{"compound": "PbZn3S4", "space_group": "I-42m", "method": "r2SCAN+rVV10", "volume of the conventional unit cell [Å³]": 360.0, "number of formula units Z": 2}
{"compound": "Y2IrSi2", "space_group": "C2/m", "method": "r²SCAN", "unit-cell volume (20 atoms) [Å³]": 392.0}
{"compound": "KLi3O2", "space_group": "Pn-3m", "method": "LDA", "unit cell volume [Å³]": 148.7, "number of atoms in the cell": 12}
{"compound": "CaIrBO5", "space_group": "P-1", "method": "r²SCAN", "conventional cell volume [Å³]": 166.4, "number of formula units Z": 2}
{"compound": "Sc2AsSb", "space_group": "P4/mmm", "method": "AM05", "unit cell volume (4 atoms) [Å³]": 88.84, "volume per atom [Å³]": 22.21}
{"compound": "W7Te6S8", "space_group": "P-6", "method": "r2SCAN+rVV10", "unit-cell volume (Z = 1) [Å³]": 473.1}
{"compound": "W3Co3Al2", "space_group": "R32", "method": "MACE-MPA-0 (machine-learned potential)", "cell volume (hexagonal axes) [Å³]": 323.0, "number of atoms in the cell": 24, "volume per atom [Å³]": 13.46}
{"compound": "CoNiTi2O6", "space_group": "R3", "method": "r²SCAN", "remark": "not the ground state", "cell volume (hexagonal axes, Z = 3) [Å³]": 303.2}
{"compound": "B20 CoGe", "space_group": "P213", "method": "PBEsol", "unit-cell volume (Z = 4) [Å³]": 96.55}
{"compound": "InAl5P3Bi3", "space_group": "P3m1", "method": "vdW-DF-cx", "unit cell volume [Å³]": 326.7, "number of atoms in the cell": 12}
{"compound": "Sr2BiTaO6", "space_group": "Cmc21", "method": "r²SCAN", "volume of the conventional unit cell [Å³]": 692.4, "number of atoms in the cell": 40}
{"compound": "Be5Co", "space_group": "F-43m", "method": "TPSS", "cell volume [Å³]": 191.8, "number of atoms in the cell": 24, "volume per atom [Å³]": 7.991}
{"compound": "YAlN2", "space_group": "P4/mmm", "method": "PBEsol", "unit cell volume (4 atoms) [Å³]": 47.69, "volume per atom [Å³]": 11.92}
{"compound": "Li5Zn2Al", "space_group": "R-3m", "method": "PBE", "cell volume V (hexagonal axes, Z = 6) [Å³]": 752.2}
{"compound": "SrCaSnP2", "space_group": "Cmc21", "method": "r²SCAN", "volume of the unit cell (20 atoms) [Å³]": 540.1}
{"compound": "Zn2SnGeP4", "space_group": "I-4", "method": "r²SCAN", "cell volume [Å³]": 339.7, "number of atoms in the cell": 16}
{"compound": "AuSbO4", "space_group": "C2/c", "method": "PET-OMAD-S (machine-learned potential)", "unit-cell volume [Å³]": 397.4, "number of formula units Z": 4}
{"compound": "GaSBr", "space_group": "Pmmn", "method": "LDA", "unit cell volume [Å³]": 129.5, "number of formula units Z": 2, "volume per atom [Å³]": 21.59}
{"compound": "BaSrCdPBi", "space_group": "Cmc21", "method": "PET-OMat-S (machine-learned potential)", "cell volume V [Å³]": 668.8, "number of atoms in the cell": 20}
{"compound": "Y2SeH4", "space_group": "R-3m", "method": "r²SCAN", "cell volume V (hexagonal axes) [Å³]": 264.0, "number of formula units Z": 3, "volume per atom [Å³]": 12.57}
{"compound": "KCuSe", "space_group": "P63/mmc", "method": "PET-OMAD-S (machine-learned potential)", "unit cell volume [Å³]": 140.6, "number of atoms in the cell": 6}
{"compound": "Y3Pt12Sn", "space_group": "P4/mmm", "method": "r²SCAN", "cell volume [Å³]": 271.5, "number of formula units Z": 1}
{"compound": "LiSiON", "space_group": "Pca21", "method": "r2SCAN+D4", "cell volume V (16 atoms) [Å³]": 154.7}
{"compound": "MgZrTa", "space_group": "Cmme", "method": "r²SCAN", "cell volume [Å³]": 250.5, "number of atoms in the cell": 12}
{"compound": "Sr4Te3Se", "space_group": "Pm-3m", "method": "PBEsol", "unit cell volume [Å³]": 276.7, "number of formula units Z": 1}
{"compound": "YPd2Mg3", "space_group": "P6/mmm", "method": "HSE06", "cell volume V (6 atoms) [Å³]": 120.7}
{"compound": "CaCdTaN3", "space_group": "Cc", "method": "r2SCANh", "unit cell volume [Å³]": 381.6, "number of formula units Z": 4}
{"compound": "Cu2InAlSe4", "space_group": "I-4", "method": "r²SCAN", "unit-cell volume (16 atoms) [Å³]": 368.8, "volume per atom [Å³]": 23.05}
{"compound": "Cs2CdBr", "space_group": "Cmcm", "method": "r2SCAN+SOC", "conventional cell volume (Z = 4) [Å³]": 840.3, "volume per atom [Å³]": 52.52}
{"compound": "CaAu2Si", "space_group": "R-3m", "method": "PBEsol", "cell volume (hexagonal axes) [Å³]": 247.0, "number of atoms in the cell": 12}
{"compound": "Zn4Si4Bi6SbP", "space_group": "P1", "method": "SG4", "unit cell volume [Å³]": 445.8, "number of formula units Z": 1, "volume per atom [Å³]": 27.86}
{"compound": "ThAlGeSi", "space_group": "P-3m1", "method": "r²SCAN", "volume of the unit cell [Å³]": 170.4, "number of atoms in the cell": 8}